KZrVF₇ (space group Pnna, orthorhombic); r2SCAN+U; energy above the ground-state hull 7 meV per atom; ρ_calc 3.72 g cm⁻³
PNO (space group Cc, monoclinic), (001)-plane biaxial strain: +3%; PET-OMat-S+D3(BJ) (machine-learned potential); average volume per atom 13 Å³ per atom